Computed values

compound  symmetry  system  theory  result
Na₂NbO₆As(001) surface  C2/c  top layer a half layer of Na, then O  r²SCAN  average surface formation energy 0.69 J/m2; occupied surface-state energy referenced to the valence band top 0.28 eV; mean tensile surface stress averaged over in-plane directions 0.6 N/m
Ga₃MgSr(101) surface  I4̄m2  top layer Mg, then Ga and, on the other side, top layer Sr, then Ga  r²SCAN  average surface formation energy 0.95 J/m2; mean tensile surface stress averaged over in-plane directions 1.4 N/m